First-principles data

When Mn2CoNi12 [C2/m] is calculated with MACE-MPA-0 (machine-learned potential), the bulk modulus is 176 GPa. We ran DFT-r2SCAN on orthorhombic Y2Pt3Al5 [Cmc21, #36] and found that its bulk modulus is 123 GPa. We ran DFT-r2SCAN on orthorhombic HfMn2B4 [Immm, #71] and found that its bulk modulus is 222 GPa. When orthorhombic RbCu2I3 [Cmcm, #63] is calculated with r²SCAN+rVV10, the bulk modulus is 18 GPa. When orthorhombic Sr4PdIn3 [Pmm2, #25] is calculated with DFT-r2SCAN, the bulk modulus is 30 GPa. When monoclinic Cd3STeSe [Cm, #8] is calculated with DFT-r2SCAN, the bulk modulus is 49 GPa. We ran DFT-r2SCAN on orthorhombic Y2Zn3Ga [Pmm2, #25] and found that its bulk modulus is 78 GPa. We ran r²SCAN+rVV10 on trigonal K3C4S [P3m1, #156] and found that its bulk modulus is 39 GPa. When Cr5Mn [Cmmm] is calculated with DFT-r2SCAN, the bulk modulus is 72 GPa. We ran DFT-r2SCAN on SrIrAl11 [C2/m] and found that its bulk modulus is 89 GPa. When Ba2Nb2O5N [Pmma] is calculated with DFT-r2SCAN, the bulk modulus is 185 GPa. We ran DFT-PBEsol on tetragonal PtAg3 [P4/mmm, #123] and found that its bulk modulus is 150 GPa.